Computed values

CaAgAl4Ge2 (space group R-3m); r2SCAN+rVV10+SOC; unit cell volume (hexagonal axes): 484.7 Å³; number of atoms in the cell: 24
AlMo(BO3)2 (space group R32); r2SCAN+U; unit cell volume (hexagonal axes, 60 atoms): 541.8 Å³; volume per atom: 9.030 Å³
FeCoNi (space group P4/mmm); MACE-MPA-0 (machine-learned potential); unit cell volume (Z = 2): 67.76 Å³; volume per atom: 11.29 Å³
Ba2ZnN2 (space group I4/mmm); rev-vdW-DF2; unit cell volume (Z = 2): 222.5 Å³; volume per atom: 22.25 Å³
Rb2K5MgSn (space group P-6m2); r²SCAN; unit cell volume: 619.4 Å³; number of atoms in the cell: 9
Hf2ZrGeSi2N8 (space group C2); PBEsol; unit cell volume: 334.5 Å³; number of atoms in the cell: 28
V4S5Se2Te (space group P3m1); rev-vdW-DF2; unit cell volume: 224.4 Å³; number of atoms in the cell: 12; volume per atom: 18.70 Å³
Tl2TiO3 (space group Pnma); r²SCAN; unit cell volume (24 atoms): 466.3 Å³
LaCo2Ga (space group R-3m); MACE-MPA-0 (machine-learned potential) (remark: doubtful: it relaxed to a cell whose proportions differ from the given one's by over 8%); unit cell volume (hexagonal axes, 12 atoms): 223.4 Å³; volume per atom: 18.61 Å³
Ti2Co3Ga (space group R-3m); PBEsol; unit cell volume (hexagonal axes): 225.3 Å³; number of formula units Z: 3
famatinite Ga3AlAs4; r2SCAN+rVV10; unit cell volume: 361.0 Å³; number of formula units Z: 2
Mg6Zn3HgS2Te8 (space group Cm); PET-MAD-S 1.6+D3(BJ) (machine-learned potential); unit cell volume (40 atoms): 1184 Å³; volume per atom: 29.60 Å³
B2 LaHg; PBEsol; unit cell volume: 56.68 Å³; number of formula units Z: 1
Co2Ni2PdPt5Cu6 (space group P1); PET-OMat-S (machine-learned potential); unit cell volume (Z = 1): 209.9 Å³; volume per atom: 13.12 Å³
Sc3Ga (space group Pm-3m); r²SCAN; unit cell volume (4 atoms): 83.82 Å³; volume per atom: 20.96 Å³
Fe (space group Fm-3m); r²SCAN (remark: doubtful); unit cell volume: 48.57 Å³; number of atoms in the cell: 4
Ca2AuN (space group Cmcm); PBE; unit cell volume: 321.8 Å³; number of atoms in the cell: 16
RbCuThTe3 (space group Cmcm); r2SCAN+rVV10; unit cell volume: 822.5 Å³; number of atoms in the cell: 24
Y2VFeO2Se4 (space group C2/m); HSE06 (remark: doubtful); unit cell volume: 341.9 Å³; number of atoms in the cell: 20
triiron silicide (space group Fm-3m); PBEsol; unit cell volume (16 atoms): 169.3 Å³
thallium triiodide (space group C2/m); r2SCAN+rVV10; unit cell volume (16 atoms): 668.2 Å³
Cu2Si (space group R-3m); AM05; unit cell volume (hexagonal axes): 229.3 Å³; number of atoms in the cell: 18; volume per atom: 12.74 Å³
Ta2PtSi2 (space group Immm); r²SCAN; unit cell volume: 151.2 Å³; number of formula units Z: 2
PdNiSn (space group P4/nmm); SOGGA; unit cell volume (Z = 2): 92.74 Å³
theta-tantalum nitride; TPSS; unit cell volume: 21.79 Å³; number of formula units Z: 1; volume per atom: 10.89 Å³
Cd3HgS4 (space group Cmmm); HSE06; unit cell volume (16 atoms): 330.4 Å³; volume per atom: 20.65 Å³
TaNbAsP (space group Imm2); PBE; unit cell volume (8 atoms): 135.5 Å³
V2Ru (space group C2/m); r²SCAN; unit cell volume: 79.19 Å³; number of formula units Z: 2
WMoSi4 (space group Cmmm); PET-OMAD-S (machine-learned potential); unit cell volume: 159.9 Å³; number of atoms in the cell: 12
In3TePS (space group P3m1); PBEsol; unit cell volume (6 atoms): 140.3 Å³
CaAl2Si2 (space group P-3m1); SevenNet-l3i5 (machine-learned potential); unit cell volume (Z = 1): 106.1 Å³
BaMgIn2 (space group Fm-3m); LDA; unit cell volume (Z = 4): 441.2 Å³